{"formula": "cubic BaI2", "sg": "Fm-3m, cubic", "xc": "DFT-r2SCAN", "cell volume (Z = 4) [Å³]": 576.6}
{"formula": "tetragonal TiHfMg2O6", "sg": "I4mm, tetragonal", "xc": "DFT-PBEsol", "cell volume [Å³]": 259.6, "number of formula units Z": 2}